Simulation summary

Formula; Space group; System; Method; Remark; Result
strontium tetrachloroaluminate; No. 142; -; r²SCAN+rVV10; "has imaginary modes; without LO-TO splitting"; maximum zone-center phonon frequency (no LO-TO splitting) 548 cm⁻¹
amorphous HfO2; -; Ir on Hf's site; HSE06; "this method missed its lab check; a learned potential made the glass"; "standard deviation over sites of the vertical charge transition level above the VBM, charge +1 to 0 0.51 eV; standard deviation over sites of the vertical charge transition level above the VBM, charge 0 to +1 0.15 eV; standard deviation over sites of the vertical charge transition level above the VBM, charge 0 to -1 0.22 eV; standard deviation over sites of the vertical charge transition level above the VBM, charge -1 to 0 0.32 eV; standard deviation over sites of the vertical charge transition level above the VBM, charge -1 to -2 0.77 eV; standard deviation over sites of the vertical charge transition level above the VBM, charge -2 to -1 0.41 eV"